Calculated properties

| formula | space group | functional | remark | result |
|---|---|---|---|---|
| CuNi2O4 | Fd-3m | r2SCAN+U | - | cell volume 543.8 Å³; number of atoms in the cell 56 |
| B2 MgSc | Pm-3m | SevenNet-l3i5 (machine-learned potential) | - | cell volume (Z = 1) 46.48 Å³ |
| lutetium | P63/mmc | DFT (PBEsol) | - | cell volume V 55.01 Å³; number of atoms in the cell 2 |
| K2Ce2CrSe6 | C2/m | r2SCAN+rVV10 | - | unit-cell volume (22 atoms) 660.7 Å³ |
| Al2B3P4Sb | R3m | SOGGA | - | volume of the conventional unit cell (hexagonal axes, 30 atoms) 483.8 Å³ |
| Y3LuGaB3 | Cm | DFT (PBEsol) | - | volume of the conventional unit cell (16 atoms) 283.6 Å³ |
| Nb2SeS | P-6m2 | r2SCAN meta-GGA | - | unit cell volume 66.84 Å³; number of atoms in the cell 4 |
| Be15Al4O21 | Cm | HSE06 hybrid DFT | - | unit cell volume (80 atoms) 588.8 Å³ |
| B3 aluminium phosphide | - | DFT (PBE) | - | unit cell volume 167.4 Å³; number of atoms in the cell 8 |
| Ti5WO13 | P-1 | r2SCAN meta-GGA | - | unit cell volume 406.6 Å³; number of atoms in the cell 38; volume per atom 10.70 Å³ |
| HfScTa2Ga2 | Imma | HSE06 hybrid DFT | - | cell volume V (Z = 4) 458.2 Å³ |
| Ti4Pd4Au | I4/mmm | r2SCAN meta-GGA | - | volume of the conventional unit cell (Z = 2) 281.7 Å³ |
| HfTi2Ta2N5 | R-3m | DFT (PBEsol) | - | unit-cell volume (hexagonal axes) 305.8 Å³; number of formula units Z 3 |
| Tl4Cu2Fe4O9 | P-1 | r2SCAN meta-GGA | - | volume of the conventional unit cell 314.3 Å³; number of atoms in the cell 19 |
| MnPd6Au | P4/mmm | r2SCAN meta-GGA | - | unit cell volume 121.7 Å³; number of atoms in the cell 8 |
| In4GaB3Sb8 | P3m1 | DFT-LDA | - | conventional cell volume (16 atoms) 424.8 Å³; volume per atom 26.55 Å³ |
| Sn2Si3 | Imm2 | r2SCAN+SOC | - | volume of the conventional unit cell (20 atoms) 510.9 Å³ |
| In4PAs2Sb | Cm | GFN1-xTB (tight binding) | - | conventional cell volume 451.9 Å³; number of formula units Z 2 |
| Pb2SSe | R-3m | DFT (PBE) | - | volume of the conventional unit cell (hexagonal axes, 12 atoms) 342.6 Å³ |
| Pb6PAs3 | R-3m | PET-MAD-S 1.6 (machine-learned potential) | - | unit cell volume (hexagonal axes) 997.4 Å³; number of formula units Z 3 |
| MnSb2S4 | P21/m | r2SCAN+rVV10 | - | unit cell volume 321.2 Å³; number of atoms in the cell 14 |
| Sn4Sb3 | R-3m | r2SCAN+rVV10 | - | unit cell volume (hexagonal axes, Z = 3) 609.4 Å³; volume per atom 29.02 Å³ |
| K3ReCl2F6 | C2/m | r2SCAN meta-GGA | - | unit-cell volume (Z = 2) 478.3 Å³ |
| TaMo7 | C2/m | r2SCAN meta-GGA | - | cell volume (Z = 2) 254.2 Å³ |
| CrTiO4 | P2/c | DFT (PBE) | - | cell volume V (Z = 2) 133.4 Å³; volume per atom 11.12 Å³ |
| CsBaCO3F | P-6m2 | r2SCAN+D4 | - | cell volume (Z = 1) 137.6 Å³ |
| Rb2TaCl6 | Fm-3m | DFT (PBEsol) | - | unit-cell volume (36 atoms) 981.5 Å³ |
| Y2SnTiO6 | R32 | PW91 | - | unit cell volume (hexagonal axes) 449.9 Å³; number of atoms in the cell 30 |
| LiCu3Se3 | C2/m | r2SCAN+rVV10 | - | conventional cell volume (28 atoms) 520.8 Å³; volume per atom 18.60 Å³ |
| YSn2O3Cl | P4/nmm | r2SCAN meta-GGA | - | conventional cell volume (Z = 2) 245.3 Å³ |
| infinite-layer PrNiO2 | - | r2SCAN meta-GGA | doubtful | cell volume (4 atoms) 50.13 Å³ |
| SrCa2NAs | P4/mmm | DFT-LDA | - | conventional cell volume 109.0 Å³; number of formula units Z 1 |